First-principles data

revTPSS predicts that CdCl6RbSb (P312) (remark: doubtful: it includes the strain energy of another functional's geometry) has a heat of formation of -1.23 eV per atom.

PET-OMAD-S (machine-learned potential) predicts that S2Sb9Se4 (P-1) has a heat of formation of -0.14 eV per atom.